Calculated properties

- KSn3Br7 (space group C2/m): r2SCAN+rVV10 shifted to the HSE06 gap refractive index at 589 nm (at 18° from c) 2.42, refractive index at 589 nm (at 35° from a) 2.55, refractive index at 589 nm (along b) 2.77
- NaLa6FeI12 (space group R-3): r2SCAN+rVV10 volume 41 Å³/atom
- BaCu5AgP2(100) surface (space group P4/mmm), top layer BaCu2Ag, then Cu3P2: r²SCAN work function 3.2 eV
- CaIrCoSi2 (space group I-4m2): PET-OMat-S (machine-learned potential) (remark: without LO-TO splitting) highest zone-center phonon 413 cm-1
- Cu4Si (space group I4/m): r²SCAN states at the Fermi level per eV per atom of its element (Cu 3d) 0.090, states at the Fermi level per eV per atom of its element (Si 3p) 0.41
- Pt2Pd4In (space group C2/m), (001) surface, 12.5 Å film: r2SCAN+SOC work function 5.3 eV
- La3ZnGa2 (space group P-3m1): r²SCAN bulk modulus 53 GPa
- Sc4HfZn5 (space group P4/mmm): r²SCAN permittivity at 633 nm (ε1) 2.7, permittivity at 633 nm (ε2) 20
- Ag2InGaSe4 (space group I-4), holes: HSE06 + SOC Seebeck coefficient at 300 K (doping 1e+18 per cm³) 448 μV/K, Seebeck coefficient at 300 K (doping 1e+19 per cm³) 262 μV/K, Seebeck coefficient at 300 K (doping 1e+20 per cm³) 125 μV/K, Seebeck coefficient at 300 K (doping 1e+21 per cm³) 50 μV/K
- La4Pt2Ga5 (space group P2/m): r²SCAN states at the Fermi level per eV per atom of its element (La 5d) 0.78, states at the Fermi level per eV per atom of its element (La 4f) 0.11, states at the Fermi level per eV per atom of its element (Pt 5d) 0.16, states at the Fermi level per eV per atom of its element (Ga 4s) 0.036, states at the Fermi level per eV per atom of its element (Ga 4p) 0.53
- AcBr2I (space group Cmcm): TASK theoretical smallest direct gap 4.513 eV
- Y4AsP2Se (space group P2/m), (001) in-plane biaxial strain of -1.5%: PBEsol lowest optical phonon at the zone centre (negative if imaginary) 102.6 cm⁻¹